Crystal; Space group; System; Functional; Result
Cd2ZnSe3; P3m1; (11-20) surface, 4.2 Å film; hybrid DFT (HSE06); "average distance from each atom to its closest neighbor 2.483 Å; slab thickness between the outermost nuclei 2.667 Å; shortest nearest-neighbor distance 2.383 Å"
C4H6F4Li2N2O11S4; P-1; N 1s core level, reference: TiN, in space group 225; DFT (r2SCAN); "binding energy relative to the valence band maximum 397.11 eV; core-level binding energy shift -0.06 eV; initial-state contribution to the core-level shift -2.81 eV; screening contribution to ΔE_B 2.75 eV"